Computed values

With r2SCAN+rVV10, we obtain for AcPtSn (Pnma) a magnetic moment per formula unit of 0.00 μB.
Calculations on La₃YbO₄Se₃ (Amm2) with r²SCAN yield a magnetic moment per formula unit of 0.00 μB.
With r2SCAN+rVV10, we obtain for Cs₂NaCeI₆ (Fm-3m) (remark: the magnetic order is undecided) a magnetic moment per formula unit of 1.0 μB.
Calculations on Hf₂MnO₃ (P-62c) with HSE03 (remark: another spin order may be lower) yield a magnetic moment per formula unit of 3.15 μB.